Simulation summary

Task: estimate the r²SCAN result for monoclinic Na6ZnSi2 (No. 12).
Answer: per-atom electron population of the occupied Zn(3d) states 10, centre of gravity of the occupied Zn 3d states with respect to the top of the valence band -7.49 eV, per-atom electron population of the occupied Si(3p) states 4.1 and centre of gravity of the occupied Si 3p states with respect to the top of the valence band -1.50 eV

Q: What does r²SCAN give for tetragonal MnCo2NiN (No. 123)?
A: The m(Mn) is 3.06 Bohr magnetons, the m(Co) is 1.58 Bohr magnetons, the m(Ni) is 0.84 Bohr magnetons and the m(N) is 0.06 Bohr magnetons.

Q: What does r2SCAN+U+rVV10 shifted to the HSE06 gap give for HgMnBr4 (R-3m)?
A: The refractive index extrapolated to infinite wavelength is 2.09, the high-frequency dielectric constant is 4.35, the n at 589 nm is 2.17, the birefringence Δn at long wavelengths is 0.028, the Δn at 589 nm is 0.028 and the Abbe coefficient is 18.

Q: What does r²SCAN give for tetragonal ScZr2Rh9 (No. 123)?
A: The reflectance at a wavelength of 450 nm is 53 %, the reflectance at a wavelength of 550 nm is 56 %, the reflectance at a wavelength of 633 nm is 70 % and the reflectance at a wavelength of 650 nm is 71 %.

Q: What does r²SCAN give for hexagonal YPd3Al2 (No. 191)?
A: The light transmittance τ_v of a 10 nm layer is 40 %, the hyperbolic bandwidth is 0.00 eV and the mean imaginary part of the interband dielectric function from 800 to 2500 nm is 27.

Task: estimate the LDA result for CdSn (Pm-3m).
Answer: calculated E_g 0.00 eV

Task: estimate the r2SCAN shifted to the HSE06 gap result for BaCd(SeO3)2 (Pnma).
Answer: photon energy at which the direct absorption coefficient reaches 1 μm⁻¹ 4.85 eV, calculated absorption threshold measured from the band-gap energy 0.22 eV, photon energy at which the direct absorption coefficient reaches 10 μm⁻¹ 5.40 eV, absorption coefficient at 589 nm from direct transitions 0.00 per μm and ideal solar cell efficiency for a 0.5 μm thick absorber with direct absorption only 0.0 %

Q: What does DD-RSH-CAM give for S vacancy in MgCd2S3 (Imm2) (site 4d at 0 0.16 0.24)?
A: The (+2/0) CTL above the VBM is 2.10 eV and the (+2/0) CTL below the CBM is 1.41 eV.

Q: What does r²SCAN give for monoclinic Sr2Ni2In3 (No. 12)?
A: The abs(C_Q) for Ni is 7.93 MHz and the position of the highest-frequency peak in the nickel NQR spectrum is 4.20 MHz.

Q: What does r2SCAN+rVV10 give for triclinic C12H11Cl2HgNO3 (No. 2)?
A: The N-site V_zz is -6.76 ×10²¹ V/m², the abs(C_Q) for N is 3.34 MHz and the position of the highest-frequency peak in the nitrogen NQR spectrum is 2.58 MHz.

Task: estimate the r2SCAN+rVV10 result for tetragonal Ba2Pt3AgSb4 (No. 115).
Answer: calculated E_g 0.00 eV

Q: What does r²SCAN give for trigonal TlSrGaF6 (No. 149)?
A: The r2SCAN-calculated gap in the absence of spin-orbit effects is 5.39 eV.

Task: estimate the r2SCAN+rVV10 result for monoclinic Ba2SrB2S6 (No. 12) (calculated at 300 K).
Answer: lattice thermal conductivity κ_L of an individual 100 nm crystallite along the a axis 1.1 W/mK, intragranular κ_lat along the b axis (grain size 100 nm) 0.77 W/mK and single-grain lattice thermal conductivity κ_l (c axis, 100 nm grain) 0.80 W/mK

Q: What does r²SCAN give for the (110) face of jadeite (NaAlSi2O6) (O termination above AlO, from the bulk band edges)?
A: The E_vac − E_CBM is 1.55 eV.

Task: estimate the PET-OMat-S (machine-learned potential) result for trigonal Ni3Ir2Co5 (No. 156).
Answer: formation energy per atom 0.05 eV/atom

Task: estimate the r2SCAN+rVV10 result for rhombohedral Pb2LaUS6 (No. 146).
Answer: energy above the hull (EAH) 86 meV/atom, cohesive energy per atom 4.88 eV/atom, ρ 5.85 g/cm3 and E_form (SOC) -1.348 eV/atom